Formula, Symmetry, Method, Result
In4Ga, P4/nbm, r2SCAN, states at the Fermi level per eV per atom of its element (In 5s) 0.13; states at the Fermi level per eV per atom of its element (In 5p) 0.37; states at the Fermi level per eV per atom of its element (Ga 4s) 0.081; states at the Fermi level per eV per atom of its element (Ga 4p) 0.35
Gd2Ru2Ir3B4, Fmmm, r2SCAN, states at the Fermi level per eV per atom of its element (Gd 5d) 0.34; states at the Fermi level per eV per atom of its element (Gd 4f) 0.024; states at the Fermi level per eV per atom of its element (Ru 4d) 1.13; states at the Fermi level per eV per atom of its element (Ir 5d) 0.30; states at the Fermi level per eV per atom of its element (B 2p) 0.22
Al1 Sr1 Zn1, Pnma, r2SCAN, states at the Fermi level per eV per atom of its element (Sr 4d) 0.67; states at the Fermi level per eV per atom of its element (Zn 3d) 0.013; states at the Fermi level per eV per atom of its element (Al 3p) 0.84
Cu2MgSbS4, I-42m, r2SCAN, states at the Fermi level per eV per atom of its element (Cu 3d) 0.30; states at the Fermi level per eV per atom of its element (Sb 5s) 0.52; states at the Fermi level per eV per atom of its element (Sb 5p) 0.037; states at the Fermi level per eV per atom of its element (S 3p) 0.52
Ag1 Au5 Mg2, Pbam, r2SCAN, states at the Fermi level per eV per atom of its element (Ag 4d) 0.052; states at the Fermi level per eV per atom of its element (Au 5d) 0.078
Eu1 Ge1 K1 Se4, P2₁/m, r2SCAN+rVV10, states at the Fermi level per eV per atom of its element (Eu 5d) 0.052; states at the Fermi level per eV per atom of its element (Eu 4f) 3.09; states at the Fermi level per eV per atom of its element (Ge 4s) 0.007; states at the Fermi level per eV per atom of its element (Ge 4p) 0.018; states at the Fermi level per eV per atom of its element (Se 4p) 0.21
Cr1 S4 Zr2, C2/m, r2SCAN, states at the Fermi level per eV per atom of its element (Cr 3d) 0.32; states at the Fermi level per eV per atom of its element (Zr 4d) 0.59; states at the Fermi level per eV per atom of its element (S 3p) 0.077
Sm2Rh3Ge5, Ibam, r2SCAN, states at the Fermi level per eV per atom of its element (Sm 5d) 0.50; states at the Fermi level per eV per atom of its element (Rh 4d) 0.51; states at the Fermi level per eV per atom of its element (Ge 4s) 0.037; states at the Fermi level per eV per atom of its element (Ge 4p) 0.27
Al4 Ge2 Ni1 Y1, R-3m, r2SCAN, states at the Fermi level per eV per atom of its element (Y 4d) 0.13; states at the Fermi level per eV per atom of its element (Ni 3d) 0.13; states at the Fermi level per eV per atom of its element (Al 3p) 0.12; states at the Fermi level per eV per atom of its element (Ge 4s) 0.005; states at the Fermi level per eV per atom of its element (Ge 4p) 0.15
C1 Co1 Y2 Zn1, P4/mmm, r2SCAN, states at the Fermi level per eV per atom of its element (Y 4d) 0.60; states at the Fermi level per eV per atom of its element (Co 3d) 0.60; states at the Fermi level per eV per atom of its element (Zn 3d) 0.010; states at the Fermi level per eV per atom of its element (C 2p) 0.17
La1 Rh2 Y1, P4/mmm, r2SCAN, states at the Fermi level per eV per atom of its element (La 5d) 0.41; states at the Fermi level per eV per atom of its element (La 4f) 0.041; states at the Fermi level per eV per atom of its element (Y 4d) 0.25; states at the Fermi level per eV per atom of its element (Rh 4d) 0.55
Ga2 Mg1 Zn4, P-1, r2SCAN, states at the Fermi level per eV per atom of its element (Zn 3d) 0.008; states at the Fermi level per eV per atom of its element (Ga 4s) 0.068; states at the Fermi level per eV per atom of its element (Ga 4p) 0.38
Ag2 Cu1 Zn3, Cmmm, r2SCAN, states at the Fermi level per eV per atom of its element (Cu 3d) 0.060; states at the Fermi level per eV per atom of its element (Ag 4d) 0.032; states at the Fermi level per eV per atom of its element (Zn 3d) 0.004
Ga1 Gd1, Cmcm, r2SCAN, states at the Fermi level per eV per atom of its element (Gd 5d) 0.72; states at the Fermi level per eV per atom of its element (Gd 4f) 0.037; states at the Fermi level per eV per atom of its element (Ga 4s) 0.011; states at the Fermi level per eV per atom of its element (Ga 4p) 0.48
Mo2 N3, Cm, r2SCAN, states at the Fermi level per eV per atom of its element (Mo 4d) 0.056; states at the Fermi level per eV per atom of its element (N 2p) 0.018
full-Heusler Fe₂TiSn, -, r2SCAN, states at the Fermi level per eV per atom of its element (Fe 3d) 0.83; states at the Fermi level per eV per atom of its element (Ti 3d) 0.32; states at the Fermi level per eV per atom of its element (Sn 5s) 0.008; states at the Fermi level per eV per atom of its element (Sn 5p) 0.093
Al1 La1 Ni2, Pmma, r2SCAN, states at the Fermi level per eV per atom of its element (La 5d) 0.52; states at the Fermi level per eV per atom of its element (La 4f) 0.062; states at the Fermi level per eV per atom of its element (Ni 3d) 0.33; states at the Fermi level per eV per atom of its element (Al 3p) 0.30
Ga1 Sn2 Y6, P-62m, r2SCAN, states at the Fermi level per eV per atom of its element (Y 4d) 0.52; states at the Fermi level per eV per atom of its element (Ga 4s) 0.013; states at the Fermi level per eV per atom of its element (Ga 4p) 0.12; states at the Fermi level per eV per atom of its element (Sn 5s) 0.005; states at the Fermi level per eV per atom of its element (Sn 5p) 0.13
Se2 Sn1 Te1 Y4, P2/m, r2SCAN+rVV10, states at the Fermi level per eV per atom of its element (Y 4d) 0.54; states at the Fermi level per eV per atom of its element (Sn 5s) 0.004; states at the Fermi level per eV per atom of its element (Sn 5p) 0.15; states at the Fermi level per eV per atom of its element (Te 5s) 0.004; states at the Fermi level per eV per atom of its element (Te 5p) 0.077; states at the Fermi level per eV per atom of its element (Se 4p) 0.056
Al1 Ga2 Ta2, C2/c, r2SCAN, states at the Fermi level per eV per atom of its element (Ta 5d) 0.77; states at the Fermi level per eV per atom of its element (Ga 4s) 0.015; states at the Fermi level per eV per atom of its element (Ga 4p) 0.11; states at the Fermi level per eV per atom of its element (Al 3p) 0.14
Ca2Mg3Cd, P63/mmc, r2SCAN, states at the Fermi level per eV per atom of its element (Ca 3d) 0.63; states at the Fermi level per eV per atom of its element (Cd 4d) 0.005
Mo15 Se19, P6₃/m, r2SCAN, states at the Fermi level per eV per atom of its element (Mo 4d) 0.72; states at the Fermi level per eV per atom of its element (Se 4p) 0.29
Ga2 Pd3 Pt3, Pmmm, r2SCAN, states at the Fermi level per eV per atom of its element (Pd 4d) 0.95; states at the Fermi level per eV per atom of its element (Pt 5d) 0.95; states at the Fermi level per eV per atom of its element (Ga 4s) 0.20; states at the Fermi level per eV per atom of its element (Ga 4p) 0.13
Co1 Fe2 Sn3, Cmmm, r2SCAN, states at the Fermi level per eV per atom of its element (Fe 3d) 0.68; states at the Fermi level per eV per atom of its element (Co 3d) 0.75; states at the Fermi level per eV per atom of its element (Sn 5s) 0.058; states at the Fermi level per eV per atom of its element (Sn 5p) 0.30
Sr2PdZn2P3, P63/mmc, r2SCAN, states at the Fermi level per eV per atom of its element (Sr 4d) 0.090; states at the Fermi level per eV per atom of its element (Pd 4d) 0.34; states at the Fermi level per eV per atom of its element (Zn 3d) 0.001; states at the Fermi level per eV per atom of its element (P 3p) 0.17
Ca4Ag3, R-3m, r2SCAN, states at the Fermi level per eV per atom of its element (Ca 3d) 0.97; states at the Fermi level per eV per atom of its element (Ag 4d) 0.027
LaNiPdSb2, P4/nmm, r2SCAN, states at the Fermi level per eV per atom of its element (La 5d) 0.33; states at the Fermi level per eV per atom of its element (La 4f) 0.090; states at the Fermi level per eV per atom of its element (Ni 3d) 0.33; states at the Fermi level per eV per atom of its element (Pd 4d) 0.26; states at the Fermi level per eV per atom of its element (Sb 5s) 0.026; states at the Fermi level per eV per atom of its element (Sb 5p) 0.28
Al4 Ge2 La1 Rh1, P4/mmm, r2SCAN, states at the Fermi level per eV per atom of its element (La 5d) 0.39; states at the Fermi level per eV per atom of its element (La 4f) 0.19; states at the Fermi level per eV per atom of its element (Rh 4d) 0.067; states at the Fermi level per eV per atom of its element (Al 3p) 0.19; states at the Fermi level per eV per atom of its element (Ge 4s) 0.019; states at the Fermi level per eV per atom of its element (Ge 4p) 0.19
BaSrAu2Ga2, P-3m1, r2SCAN, states at the Fermi level per eV per atom of its element (Ba 5d) 0.73; states at the Fermi level per eV per atom of its element (Sr 4d) 0.53; states at the Fermi level per eV per atom of its element (Au 5d) 0.14; states at the Fermi level per eV per atom of its element (Ga 4s) 0.043; states at the Fermi level per eV per atom of its element (Ga 4p) 1.39
Hf2VGa2, P4/mbm, r2SCAN, states at the Fermi level per eV per atom of its element (Hf 5d) 0.40; states at the Fermi level per eV per atom of its element (V 3d) 0.46; states at the Fermi level per eV per atom of its element (Ga 4s) 0.004; states at the Fermi level per eV per atom of its element (Ga 4p) 0.11
LuNiSn4, Cmmm, r2SCAN, states at the Fermi level per eV per atom of its element (Lu 5d) 0.44; states at the Fermi level per eV per atom of its element (Lu 4f) 0.002; states at the Fermi level per eV per atom of its element (Ni 3d) 0.40; states at the Fermi level per eV per atom of its element (Sn 5s) 0.054; states at the Fermi level per eV per atom of its element (Sn 5p) 0.27
Au1 Mg2 Pt1 Sr1, I4mm, r2SCAN, states at the Fermi level per eV per atom of its element (Sr 4d) 0.40; states at the Fermi level per eV per atom of its element (Pt 5d) 0.16; states at the Fermi level per eV per atom of its element (Au 5d) 0.054